First-principles data

We ran r2SCAN meta-GGA on Ge₂As₂S₇ (Pc) and found that its magnetic moment is 0.00 μB per formula unit.

We ran HSE06 hybrid DFT on Hf5Mn4Co (P4/mmm) (remark: doubtful: it relaxed to a cell whose proportions differ from the given one's by over 8%) and found that its magnetic moment is 8.09 μB per formula unit.

We ran DFT-LDA on BaPt3Cu2 (P6/mmm) and found that its magnetic moment is 0.00 μB per formula unit.

We ran r2SCAN meta-GGA on NiSn (P63/mmc) and found that its magnetic moment is 0.00 μB per formula unit.

We ran r2SCAN+rVV10 on RbCu₃O₄ (rubidium copper oxide) (P4/mmm) and found that its magnetic moment is 0.00 μB per formula unit.

When BaRh₅As₃ (barium rhodium arsenide) (Cmcm) is calculated with r2SCAN meta-GGA, the magnetic moment is 0.00 μB per formula unit.

We ran r2SCAN+rVV10 on Ba2ZnBiN (P21/m) and found that its magnetic moment is 0.00 μB per formula unit.

When CdCu₂GeTe₄ (I4̄2m) is calculated with HSE06 hybrid DFT, the magnetic moment is 0.00 μB per formula unit.

We ran r2SCAN+U on V₂FeNiLiO₈ (Cm) and found that its magnetic moment is 0.00 μB per formula unit.

When the Ba-Ni-Sn compound BaNiSn₃ (I4mm) is calculated with DFT (PBE), the magnetic moment is 0.00 μB per formula unit.

When zincblende beryllium oxide is calculated with r2SCAN meta-GGA, the magnetic moment is 0.00 μB per formula unit.

When KNaLuF₅ (potassium sodium lutetium fluoride) (C2/m) is calculated with r2SCAN+rVV10, the magnetic moment is 0.00 μB per formula unit.